Calculated properties

Task: estimate the DFT (r2SCAN) result for cubic SnO2 (space group Pa-3).
Answer: field gradient Vzz (Sn) 10.7 ×10²¹ V/m², field gradient's asymmetry (Sn) 0.00, field gradient Vzz (O) -10.6 ×10²¹ V/m², field gradient's asymmetry (O) 0.00, quadrupole coupling size (O) 6.58 MHz and highest NQR line (O) 1.97 MHz

Q: What does DFT (r2SCAN) give for Mn3FeN4 (space group I-42m)?
A: The field gradient Vzz (Fe) is 0.18 ×10²¹ V/m², the field gradient's asymmetry (Fe) is 0.00, the field gradient Vzz (N) is -1.22 ×10²¹ V/m², the field gradient's asymmetry (N) is 0.06, the quadrupole coupling size (N) is 0.605 MHz and the highest NQR line (N) is 0.463 MHz.